Computed values

With PET-OMat-S (machine-learned potential), we obtain for Ruddlesden–Popper Sr3Ti2O7 in I4/mmm a cell volume (Z = 2) of 318.1 Å³.

Calculations on NiAl2 in Fm-3m with r2SCAN+rVV10 yield a cell volume (12 atoms) of 178.4 Å³ and a volume per atom of 14.86 Å³.

With DFT (r2SCAN), we obtain for HfIn$_4$Lu$_{15}$N$_{20}$H in R3m a cell volume (hexagonal axes) of 1573 Å³ and a number of formula units Z of 3.

Calculations on ScZrIr2 in Fm-3m with DFT (r2SCAN) yield a cell volume (16 atoms) of 276.9 Å³.

Calculations on D0a Ni$_3$Nb with DFT (PBEsol) yield a cell volume (8 atoms) of 95.20 Å³.

With PET-OMAD-S (machine-learned potential), we obtain for HfNF in F$\bar{4}$3m a cell volume of 133.9 Å³ and a number of atoms in the cell of 12.

Calculations on Zr3AuZn2 in P4/mmm with DFT (r2SCAN) yield a cell volume of 113.2 Å³ and a number of atoms in the cell of 6.

With DFT (r2SCAN), we obtain for Cu$_5$ZnPt$_2$ in I4/mmm a cell volume of 202.8 Å³, a number of atoms in the cell of 16 and a volume per atom of 12.68 Å³.

With MACE-MPA-0 (machine-learned potential), we obtain for Au$_2$AsPS$_8$ in P$\bar{4}$ a cell volume of 278.5 Å³, a number of formula units Z of 1 and a volume per atom of 23.21 Å³.

With r2SCAN+rVV10, we obtain for CaBa$_2$As$_2$ in Ibam a cell volume (Z = 4) of 705.0 Å³.

Calculations on HfAg$_3$NaS$_4$ in P$\bar{4}$3m with rev-vdW-DF2 yield a cell volume (9 atoms) of 226.3 Å³ and a volume per atom of 25.14 Å³.

With DFT (PBE), we obtain for AgCu7O4 in P2/m a cell volume of 168.7 Å³, a number of formula units Z of 1 and a volume per atom of 14.06 Å³.

Calculations on HgMg3S2Te2 in Cm with HISS yield a cell volume (16 atoms) of 449.0 Å³ and a volume per atom of 28.06 Å³.

With PBE+U, we obtain for Cu$_4$NiGd$_2$B$_4$ in C2/m a cell volume (Z = 2) of 284.2 Å³ and a volume per atom of 12.92 Å³.

With r2SCAN+U, we obtain for CeRb$_3$F$_6$ in Fm$\bar{3}$m a cell volume of 946.8 Å³, a number of atoms in the cell of 40 and a volume per atom of 23.67 Å³.

Calculations on CdCs$_2$F$_4$ in I4/mmm with DFT (r2SCAN) yield a cell volume (Z = 2) of 295.5 Å³.

With r2SCAN+D4, we obtain for C6ON4 in P21/c a cell volume of 639.3 Å³ and a number of formula units Z of 4.

Calculations on NbTiSr$_2$O$_6$ in P4/mmm with DFT (PBE) yield a cell volume (Z = 1) of 128.3 Å³ and a volume per atom of 12.83 Å³.

Calculations on HgKCl in Cmcm with DFT (r2SCAN) yield a cell volume (Z = 8) of 754.1 Å³ and a volume per atom of 31.42 Å³.

With DFT (r2SCAN), we obtain for Sn$_6$SiO$_8$ in F$\bar{4}$3m a cell volume (Z = 4) of 1111 Å³.

With DFT (PBE), we obtain for rutile CrO2 in P42/mnm a cell volume of 57.85 Å³ and a number of formula units Z of 2.

Calculations on Ge$_5$C in P2/m with DFT (PBEsol) yield a cell volume of 226.3 Å³ and a number of formula units Z of 2.

With PBE+D3, we obtain for cubic spinel zinc indate (remark: doubtful) a cell volume of 727.7 Å³, a number of atoms in the cell of 56 and a volume per atom of 12.99 Å³.

Calculations on zinc-blende BeS in F-43m with PET-OMAD-S (machine-learned potential) yield a cell volume (8 atoms) of 113.4 Å³ and a volume per atom of 14.17 Å³.